Simulation summary

At the r2SCAN+U level, Na$_{3}$Ce$_{5}$Cl$_{18}$ [P$\bar{6}$, #174] shows an opposite-spin valence band edge below the VBM of 0.31 eV and an opposite-spin CBM relative to the overall CBM of 0.20 eV.
According to r2SCAN+rVV10, a-Sb-Se (46 at.% Se, balance Sb) (remark: a learned potential made the glass) has a dens. of 5.579 g cm⁻³, an E of 25.071 GPa, an average number of nearest neighbors per atom of 2.777, a mean bond length of 2.735 Å and a ΔE$_{form}$ of -0.102 eV per atom.
According to band alignment (HSE06, as a correction to r2SCAN), the (21-34) surface of Ho3ScO6 [R-3] (remark: 4f levels left out) has a HSE06 conduction band offset relative to GaN of 2.95 eV, a HSE06 hole injection barrier from GaN of -0.06 eV and a HSE06 limiting barrier height from GaN at the most stable surface of -0.06 eV.
At the r²SCAN level, Ca$_{3}$Ag$_{2}$Sn [P$\bar{3}$m1, #164] shows a reflectivity at 450 nm of 47 %, a reflectivity at 550 nm of 48 %, a reflectivity at 633 nm of 56 % and a reflectivity at 650 nm of 58 %.
At the r2SCAN+rVV10 level, a-Hf$_{26.6}$Zr$_{6.6}$Al$_{3.9}$Si$_{2}$O$_{30.5}$N$_{30.5}$ (remark: a learned potential made the glass; this method failed its lab check; its conductivities tend to be low) shows a κ$_{AF}$ at 300 K of 0.795 W/mK and a 300 K thermal diffusivity of 0.329 mm²/s.
According to PBEsol, C substituting for O (4-fold site) in Ca5Ir3O12 [P-62m] (1 in 24) has a ΔE$_{sub}$ of 4.25 eV.
According to r2SCAN+rVV10, a-SiB$_{0.5}$C$_{2.875}$N$_{1.875}$ (2.898 g/cm3) (remark: a learned potential made the glass; the alloy has partly unmixed; this method failed its lab check; its conductivities tend to be low) has an AF thermal conductivity at 600 K of 2.15 W/mK.
According to r²SCAN, BaPdGe2 [R-3m] has a heat of formation of -0.66 eV per atom.